DFT results

Q: What does r²SCAN with spin–orbit coupling give for orthorhombic IrFeCa (space group Imma)?
A: The Fe orbital magnetic moment (spin quantization axis along a) is 0.079 μ_B.

Q: What does r²SCAN give for ScLiS2 (space group P3m1)?
A: The static dielectric constant ε$_{0}$ is 13.3.

Experimentally, SnSe (SOL-B) has a formation enthalpy of -22.6 kcal/mol (298 K).
Task: estimate the r²SCAN+rVV10 result for rhombohedral SnSe (tin selenide) (space group R3m).
Answer: ΔE$_{f}$ -0.44 eV atom⁻¹

Q: What does OFR2 give for trigonal Pt$_{2}$RuW$_{2}$Si$_{4}$ (space group P3m1)?
A: The ΔE$_{f}$ is -0.14 eV atom⁻¹.

Q: What does rVV10 give for monoclinic GaTlSSe (space group C2/m) (-3% uniaxial strain along [100])?
A: The lowest zone-center optical phonon frequency (negative if imaginary) is 28.94 cm^-1.

Task: estimate the r²SCAN+rVV10 result for D03 triiron aluminide (111) on top of rhombohedral molybdenum disulfide (0001).
Answer: shortest distance across the interface 2.21 Å and interface dipole potential -1.02 eV

Q: What does LDA give for rhombohedral Sn$_{4}$STe$_{3}$ (space group R-3m)?
A: The lowest zone-center optical phonon frequency (negative if imaginary) is -45.85 cm^-1.

Q: What does r²SCAN give for orthorhombic SnSrBa (space group Pnma)?
A: The incompressibility is 20 GPa.

Q: What does r²SCAN give for a (10-10)-oriented trigonal Al$_{3}$Ru$_{6}$NbTi$_{2}$ surface (space group P-3m1) (3.7 Å film)?
A: The specific surface energy is 2.86 J m-2.

Q: What does HSE give for orthorhombic RhAgNa$_{2}$F$_{8}$ (space group Cmmm)?
A: The calculated energy gap is 2.05 eV.

Q: What does r²SCAN+rVV10 give for hexagonal palladium silicide (11-21) on top of hexagonal aluminum nitride (11-20) (remark: this method failed a lab check: work of separation)?
A: The work of separation is 2.04 J m-2.

Task: estimate the r²SCAN result for a self-trapped hole (STH) in monoclinic Sr$_{2}$P$_{6}$O$_{17}$ (space group P2$_{1}$).
Answer: energy gain of the trapped state over the delocalized state 1.26 eV, level energy relative to the VBM (E − E$_{VBM}$) 2.84 eV and strain energy of the distorted lattice 1.58 eV

Task: estimate the r²SCAN result for tetragonal Pt$_{2}$TiScCa (space group I-4m2).
Answer: CIE L* 73, a* coordinate in CIELAB color space 0.00, b* (CIELAB color) 9 and chroma C* 9

Task: estimate the r²SCAN result for cubic Fe$_{6}$Y$_{12}$Sb (space group Im-3).
Answer: minimum Fe–Fe interatomic distance 2.17 Å, shortest Y–Fe bond length 2.76 Å and shortest Y–Sb bond length 3.51 Å

Task: estimate the r²SCAN result for MgAu5Sb (space group P4/mmm).
Answer: interband imaginary permittivity ε″ at 3 eV 7.0 and interband imaginary permittivity ε″ at 5 eV 4.1

Task: estimate the GGA-PBEsol result for LN-type zinc metastannate.
Answer: average electron effective mass 0.19 m_e

Q: What does SevenNet-0 (machine-learned potential) give for monoclinic Ag$_{3}$ScAs$_{2}$O$_{8}$ (space group C2/m) (at 6 GPa)?
A: The volume per atom is 13.1 Å3/atom.

Q: What does r²SCAN+rVV10 give for Pmmn Cu3Al(021) on Fm-3m LaSe(100)?
A: The work of separation is 1.82 J m-2, the shortest distance across the interface is 2.69 Å and the Φ(Cu$_{3}$Al) − Φ(LaSe) is 2.58 eV.

Task: estimate the r²SCAN result for substitutional Ti on the In site in tetragonal In$_{4}$PAs$_{2}$Sb (space group I-42m) (1 in 16).
Answer: lattice parameter a 6.159 Å, lattice parameter c 12.28 Å, mean distance between the dopant and its 4 nearest neighbours 2.577 Å and ΔV$_{atom}$/V$_{atom}$ -0.650 %

Task: estimate the TASK result for Nb2O2(Se2O5)(SeO3)2 (space group Pc).
Answer: calculated TASK band gap indirectness (E$_{dir}$ − E$_{g}$) 0.00 eV

Task: estimate the r²SCAN+rVV10 with HSE06 band edges result for a tetragonal Ba$_{2}$TiSi$_{2}$O$_{8}$(100)/orthorhombic SrCaSi(100) heterostructure.
Answer: ΔE$_{v}$ (Ba$_{2}$TiSi$_{2}$O$_{8}$ relative to SrCaSi) -4.96 eV and ΔE$_{c}$ (Ba$_{2}$TiSi$_{2}$O$_{8}$ relative to SrCaSi) 0.06 eV

Task: estimate the r²SCAN result for MgZn7O8 (space group P3m1).
Answer: volume per atom 11.8 Å3/atom

Q: What does HSE give for a H interstitial defect in monoclinic ZrAc$_{2}$Cs$_{2}$Se$_{6}$ (space group C2/m)?
A: The E(+/-) - E$_{VBM}$ is 1.76 eV and the E$_{CBM}$ - E(+/-) is 0.92 eV.

Task: estimate the r²SCAN result for monoclinic Pt$_{2}$Co$_{3}$La$_{8}$ (space group C2/m).
Answer: density of states at the Fermi level 0.70 per eV per atom

Q: What does r²SCAN+rVV10 give for monoclinic InTeO$_{3}$Cl (space group P2$_{1}$/c) (at 600 K)?
A: The 50% thermal conductivity accumulation frequency is 39 cm^-1 and the 90% thermal conductivity accumulation frequency is 144 cm^-1.

Q: What does HSE06+D3(BJ) give for monoclinic AuAgS (space group P2$_{1}$/m) (-1% biaxial strain in the (100) plane)?
A: The volume per atom is 21.2 Å3/atom.

Q: What does r²SCAN give for monoclinic lithium stannate (space group C2/c) (remark: without LO-TO splitting)?
A: The highest-frequency Γ mode without LO–TO splitting is 645 cm^-1.

Task: estimate the r²SCAN with HSE06 band edges result for the Be self-interstitial in orthorhombic Be$_{2}$PN$_{3}$ (space group Cmc2$_{1}$) (in the growth that favours it most).
Answer: ΔE$_{f}$(q = +2) with the Fermi energy at the VBM -2.22 eV, ΔE$_{f}$(q = +1) with the Fermi energy at the VBM 2.51 eV, ΔE$_{f}$(q = 0) with the Fermi energy at the VBM 6.29 eV and ΔE$_{f}$(q = -1) with the Fermi energy at the VBM 11.96 eV

Q: What does r²SCAN give for cubic AlIrFeZr (space group F-43m) (at 300 K)?
A: The phononic part of the thermal conductivity is 15 W/(m·K), the lattice thermal conductivity without isotope scattering is 16 W/(m·K), the lattice thermal conductivity at a crystallite size of 100 nm is 9.1 W/(m·K), the phononic thermal diffusivity is 6.0 mm²/s, the C$_{V}$ is 2.55 MJ/(m³ K) and the anharmonic linewidth/frequency (heat-capacity-weighted, %) is 0.44.

Task: estimate the r²SCAN+rVV10 result for Na4Ba2SrAs4 (space group Immm).
Answer: minimum As–As interatomic distance 2.52 Å, shortest Na–As bond length 2.92 Å, shortest Sr–As bond length 3.25 Å and shortest Na–Ba bond length 3.41 Å

Q: What does r²SCAN give for monoclinic Sn$_{2}$Ga$_{5}$In$_{2}$ (space group C2/m)?
A: The n(Ga 4p) per atom summed over filled states is 1.9, the occupied Ga 4p band centre relative to E$_{F}$ is -3.92 eV, the n(Sn 5s) per atom summed over filled states is 1.5, the occupied Sn 5s band centre relative to E$_{F}$ is -6.52 eV, the n(Sn 5p) per atom summed over filled states is 2.2 and the occupied Sn 5p band centre relative to E$_{F}$ is -3.20 eV.

Q: What does GGA-PBEsol give for BeHgZn3Te5 (space group Imm2) (remark: without LO-TO splitting)?
A: The highest-frequency Γ mode without LO–TO splitting is 449 cm^-1.